Simulation summary

compound	space group	system	method	remark	result	expt.
YMoB4	Pbam	holes	HSE06+SOC	-	Seebeck coefficient at 900 K and a carrier concentration of 1e+19 cm⁻³ 151 uV/K; Seebeck coefficient at 900 K and a carrier concentration of 1e+20 cm⁻³ 275 uV/K; Seebeck coefficient at 900 K and a carrier concentration of 1e+21 cm⁻³ 109 uV/K	-
Y3Cu2Au	No. 123	-	DFT-r2SCAN	-	reflectivity at 450 nm 30 %; reflectivity at 550 nm 37 %; reflectivity at 633 nm 53 %; reflectivity at 650 nm 57 %	-
NbMo2SiC4	No. 156	-	DFT-r2SCAN	-	DOS within ~0.2 eV of EF 0.121 states/eV per atom	-
NiAu4Ag	No. 123	shear strain of +4.5% between the [100] and [001] directions	DFT-PBEsol	-	lowest q = 0 optical phonon frequency ν_opt (minus sign if imaginary) 46.86 cm-1	-
FrClF4	No. 15	-	DFT-r2SCAN	-	rms vibrational amplitude of F in the a direction at 298 K 0.220 Å; F rms displacement from equilibrium along b, ⟨u_b²⟩^(1/2), at 298 K 0.241 Å; u_rms,∥c(F, 298 K) 0.266 Å	-
B2AsP	P-4m2	-	DFT-HSE06	-	calculated band-gap energy 1.80 eV	-
WFeNi14	No. 123	-	DFT-r2SCAN	-	E_form -0.01 eV per atom	-
HfP2S6	No. 146	-	DFT-HSE06	-	electronic dielectric constant 5.47; index of refraction 2.34; refractive index anisotropy (Δn) 0.419; optical reflectivity at photon energies below Eg 0.161; electronic polarisability 29.9 Å³ per formula unit	-
MoMn2P12	C2/c	at 600 K	DFT-r2SCAN	-	a-axis κph within one 100 nm crystallite 9.2 W m-1 K-1; b-axis lattice thermal conductivity of a single 100 nm grain 9.7 W m-1 K-1; lattice thermal conductivity along the c axis within a single 100 nm grain 8.1 W m-1 K-1	-
Mn4(PO4)3	No. 2	-	DFT-HSE06	-	calculated smallest direct band-gap energy Eg,dir 1.99 eV	-
Hf4ZrS10	No. 12	2D sheet, layer number N = 1	rev-vdW-DF2	-	energy of cleavage 0.33 J/m2	-
magnesium perchlorate	No. 14	-	DFT-r2SCAN	-	single-crystal elastic constant C11 62.7 GPa; single-crystal elastic constant C12 28.1 GPa; single-crystal elastic constant C13 12.7 GPa; single-crystal elastic constant C22 89.6 GPa; single-crystal elastic constant C23 31.0 GPa; single-crystal elastic constant C33 44.8 GPa	-
CoTcF6	No. 148	-	r2SCAN+U shifted to the HSE06 gap	-	long-wavelength index of refraction 1.65; electronic dielectric constant 2.71; n(589 nm) 1.67; Δn(λ → ∞) 0.012; double refraction for 589 nm light 0.014; reciprocal dispersive power 36	-
C12H8CuN8NiO4	No. 15	-	r2SCAN+rVV10	-	E_form -0.12 eV per atom	-
L12 TiCo3	Pm-3m	+1.5% biaxial strain in the (001) plane	DFT-r2SCAN	doubtful	net spin moment 0.70 μ_B/atom	-
3C-aluminum nitride	-	aluminum self-interstitial	r2SCAN with HSE06 band edges	further charges may be stable	luminescence band width at 300 K for capture of a hole by the defect with charge +2 0.39 eV	-
Ba2NCl	No. 166	-	r2SCAN+rVV10	-	E_form -1.66 eV per atom	-
L10 PtPd	P4/mmm	-	SOGGA	-	DOS within ~0.2 eV of EF 1.784 states/eV per atom; mean magnitude of the group velocity on the Fermi surface 3.515 10⁵ m/s; Drude ħω_p (rms average over x, y and z) 7.954 eV; ωp (basal plane) 8.082 eV; intraband plasma frequency ωp (E ∥ c) 7.693 eV; ρ0λ averaged over transport directions 3.947 10⁻¹⁶ Ω m²	-
germanium(IV) sulfate	No. 146	-	r2SCAN shifted to the HSE06 gap	-	energy at which direct absorption first reaches 1 per micrometre 5.46 eV; calculated absorption onset relative to the band gap 0.45 eV; energy at which direct absorption first reaches 10 per micrometre 6.56 eV; absorption coefficient at 589 nm from direct transitions 0.00 per μm; ideal solar cell efficiency η (thickness L = 0.5 μm, direct absorption) 0.0 %	-
Sc5Ag4Au	No. 123	-	DFT-r2SCAN	-	single-crystal elastic constant C11 125 GPa; single-crystal elastic constant C12 78.8 GPa; single-crystal elastic constant C13 78.2 GPa; single-crystal elastic constant C33 124 GPa; single-crystal elastic constant C44 49.3 GPa; single-crystal elastic constant C66 48.9 GPa	-
PbCdUO6	No. 65	-	DFT-r2SCAN	no self-trapped carrier was found	energy gain on self-trapping of an excess electron 0.00 eV	-
Y2Mn12P7	No. 174	-	DFT-r2SCAN	-	closest Mn–P contact distance 2.31 Å; closest Y–P contact distance 2.88 Å	-
hexagonal Mg(0001)/trigonal Ta2C(0001)	-	-	r2SCAN+rVV10	-	W_sep 3.36 J/m2; shortest interatomic distance across the interface 3.02 Å; contact potential difference Φ(Mg) − Φ(Ta2C) -1.17 eV	-
B4 zinc oxide	-	-	DFT-HSE06	-	calculated band-gap energy 2.53 eV	band gap = 3.44 eV